First-principles data

DFT-r2SCAN predicts that La2MnAgAs2O2 (space group P-4m2) has a mean on site force constant (La) of 157 N/m, a mean on site force constant (Mn) of 89 N/m, a mean on site force constant (Ag) of 81 N/m, a mean on site force constant (As) of 95 N/m and a mean on site force constant (O) of 125 N/m.
r2SCAN+U gives MnHf4(PO4)6 (space group R-3) a mean on site force constant (Mn) of 84 N/m, a mean on site force constant (Hf) of 433 N/m, a mean on site force constant (P) of 1030 N/m and a mean on site force constant (O) of 361 N/m.
r2SCAN+rVV10 predicts that Tl2MnSnTe4 (space group I-42m) has a mean on site force constant (Tl) of 19 N/m, a mean on site force constant (Mn) of 74 N/m, a mean on site force constant (Sn) of 144 N/m and a mean on site force constant (Te) of 76 N/m.
DFT-r2SCAN predicts that GdMoN3 (space group C2/c) has a mean on site force constant (Gd) of 166 N/m, a mean on site force constant (Mo) of 711 N/m and a mean on site force constant (N) of 259 N/m.
r2SCAN+rVV10 predicts that CsEr6CI12 (space group R-3) has a mean on site force constant (Cs) of 13 N/m, a mean on site force constant (Er) of 127 N/m, a mean on site force constant (C) of 53 N/m and a mean on site force constant (I) of 61 N/m.
DFT-r2SCAN predicts that ZnSb2O4 (space group P4_2/mbc) has a mean on site force constant (Zn) of 141 N/m, a mean on site force constant (Sb) of 330 N/m and a mean on site force constant (O) of 194 N/m.
r2SCAN+rVV10 predicts that AsSe2 (space group C2) has a mean on site force constant (As) of 134 N/m and a mean on site force constant (Se) of 112 N/m.
DFT-r2SCAN gives Mg2PtSi (space group P6_3/mmc) a mean on site force constant (Mg) of 94 N/m, a mean on site force constant (Pt) of 136 N/m and a mean on site force constant (Si) of 139 N/m.
DFT-r2SCAN predicts that BaZnSnF6 (space group P3) has a mean on site force constant (Ba) of 95 N/m, a mean on site force constant (Zn) of 176 N/m, a mean on site force constant (Sn) of 134 N/m and a mean on site force constant (F) of 78 N/m.
r2SCAN+U gives BiMnO3 (space group C2/c) a mean on site force constant (Bi) of 179 N/m, a mean on site force constant (Mn) of 290 N/m and a mean on site force constant (O) of 149 N/m.
r2SCAN+U predicts that TlMnF4 (space group C2/c) has a mean on site force constant (Tl) of 32 N/m, a mean on site force constant (Mn) of 403 N/m and a mean on site force constant (F) of 110 N/m.
r2SCAN+rVV10 predicts that Ba5PtSe4 (space group I4/mmm) has a mean on site force constant (Ba) of 66 N/m, a mean on site force constant (Pt) of 35 N/m and a mean on site force constant (Se) of 61 N/m.
r2SCAN+rVV10 gives C5H3N3 (space group P2_12_12_1) a mean on site force constant (C) of 823 N/m, a mean on site force constant (H) of 231 N/m and a mean on site force constant (N) of 611 N/m.
DFT-r2SCAN predicts that Ca2HfS4 (space group Cmmm) has a mean on site force constant (Ca) of 94 N/m, a mean on site force constant (Hf) of 170 N/m and a mean on site force constant (S) of 115 N/m.
DFT-r2SCAN gives K4UO2(PO4)2 (space group P4_2/nmc) a mean on site force constant (K) of 36 N/m, a mean on site force constant (U) of 775 N/m, a mean on site force constant (P) of 979 N/m and a mean on site force constant (O) of 291 N/m.
DFT-r2SCAN gives Cs2Al2As2O7 (space group Imm2) a mean on site force constant (Cs) of 29 N/m, a mean on site force constant (Al) of 452 N/m, a mean on site force constant (As) of 447 N/m and a mean on site force constant (O) of 262 N/m.
DFT-r2SCAN predicts that ZrSi2O6 (space group C2/c) has a mean on site force constant (Zr) of 421 N/m, a mean on site force constant (Si) of 736 N/m and a mean on site force constant (O) of 340 N/m.
r2SCAN+rVV10 gives orthorhombic CsPbBr3 (space group Pnma) a mean on site force constant (Cs) of 21 N/m, a mean on site force constant (Pb) of 66 N/m and a mean on site force constant (Br) of 33 N/m.
DFT-r2SCAN predicts that Ca2GeB2O7 (space group P-421m) has a mean on site force constant (Ca) of 147 N/m, a mean on site force constant (Ge) of 605 N/m, a mean on site force constant (B) of 453 N/m and a mean on site force constant (O) of 316 N/m.
r2SCAN+U gives Mg2MnWO6 (space group R3) a mean on site force constant (Mg) of 165 N/m, a mean on site force constant (Mn) of 154 N/m, a mean on site force constant (W) of 656 N/m and a mean on site force constant (O) of 224 N/m.
DFT-r2SCAN predicts that La2ReO5 (space group I4/m) has a mean on site force constant (La) of 173 N/m, a mean on site force constant (Re) of 653 N/m and a mean on site force constant (O) of 171 N/m.
DFT-r2SCAN gives double perovskite Ba2CaIrO6 a mean on site force constant (Ba) of 74 N/m, a mean on site force constant (Ca) of 179 N/m, a mean on site force constant (Ir) of 750 N/m and a mean on site force constant (O) of 180 N/m.
r2SCAN+U gives Sr2Co(BO3)2 (space group C2/m) a mean on site force constant (Sr) of 121 N/m, a mean on site force constant (Co) of 164 N/m, a mean on site force constant (B) of 606 N/m and a mean on site force constant (O) of 294 N/m.
r2SCAN+U predicts that FeInF6 (space group P-31c) has a mean on site force constant (Fe) of 331 N/m, a mean on site force constant (In) of 329 N/m and a mean on site force constant (F) of 127 N/m.